DFT results

crystal & symmetry & method & remark & bulk modulus B0 [GPa] \\
\hline
Nb2LiO5 & P1 & r2SCAN & - & 128 \\
SbAlBP3 & Imm2 & MACE-MPA-0 (machine-learned potential) & doubtful: it relaxed to a cell whose proportions differ from the given one's by over 8% & 47 \\
Ti4MgN2S & P-6m2 & r2SCAN & - & 135 \\
NdPd2O4 & I41/a & r2SCAN & - & 166 \\
SnBaSb2O8 & P-3m1 & PBEsol & - & 60 \\
AgInSn2 & P4/mmm & HSE06 & - & 49 \\
ZnRu4Ti5 & P4/mmm & r2SCAN & - & 201 \\
SnAlW3Nb3 & R3 & PBEsol & - & 218 \\